Computed values

Calculations on gamma-manganese dioxide (C2/m, no. 12) with r2SCAN+U yield a magnetisation of 0.40 T.

Calculations on NiSr2O4 (Fd-3m, no. 227) with r2SCAN+U yield a magnetisation of 0.43 T and a spin polarisation at Fermi level of -100 %.

Calculations on ZnCo3Sc2 (R-3m, no. 166) with r²SCAN yield a magnetisation of 0.51 T and a spin polarisation at Fermi level of 5 %.

Calculations on La3CeCu2O8 (P4mm) with r2SCAN+U yield a magnetisation of 0.021 T and a spin polarisation at Fermi level of 68 %.

Calculations on Sn2Y5Sb2 (Cmce, no. 64) with r2SCAN+rVV10 yield a magnetisation of 0.050 T and a spin polarisation at Fermi level of 59 %.

Calculations on Cu4Hf3 (I4/mmm, no. 139) with r²SCAN yield a magnetisation of 0.030 T and a spin polarisation at Fermi level of 2 %.

Calculations on Ir2MnV (P4/mmm, no. 123) with r²SCAN yield a magnetisation of 0.40 T and a spin polarisation at Fermi level of -45 %.

With r2SCAN+U, we obtain for FeAm3O6 (Cmc21) a magnetisation of 1.05 T.

With r²SCAN, we obtain for Co2W (P63/mmc, no. 194) a magnetisation of 1.10 T and a spin polarisation at Fermi level of -25 %.

Calculations on MnCdPbF6 (P-31c, no. 163) with r2SCAN+U yield a magnetisation of 0.40 T.

Calculations on Ti2RbBr6 (C2/m, no. 12) with r2SCAN+U+rVV10 yield a magnetisation of 0.12 T.

Calculations on Pu3HgRb4S8 (R-3m, no. 166) with r2SCAN+rVV10 yield a magnetisation of 0.37 T and a spin polarisation at Fermi level of 100 %.

With r2SCAN+U+rVV10, we obtain for Mn3SeI7 (P3m1, no. 156) a magnetisation of 0.40 T and a spin polarisation at Fermi level of 100 %.

Calculations on RbTl2V3F12 (R-3m) with r2SCAN+U yield a magnetisation of 0.24 T.

With r²SCAN, we obtain for Ga3Co8Mn5 (R-3m, no. 166) a magnetisation of 0.26 T and a spin polarisation at Fermi level of 15 %.

With r²SCAN, we obtain for Zn3La2 (Cmcm, no. 63) a magnetisation of 0.039 T and a spin polarisation at Fermi level of 12 %.

Calculations on Ta6PuCl18 (R-3, no. 148) with r2SCAN+U yield a magnetisation of 0.070 T.

With r²SCAN, we obtain for PtMnCuO6 (P-31c, no. 163) a magnetisation of 0.39 T and a spin polarisation at Fermi level of -95 %.

With r2SCAN+U, we obtain for NpPa2O6 (P-3m1, no. 164) a magnetisation of 0.47 T and a spin polarisation at Fermi level of 100 %.

With r²SCAN, we obtain for Cu3Ag4F10 (I4/mmm, no. 139) a magnetisation of 0.16 T and a spin polarisation at Fermi level of -100 %.

Calculations on AlRuNiTi (F-43m, no. 216) with r²SCAN yield a magnetisation of 0.17 T and a spin polarisation at Fermi level of 20 %.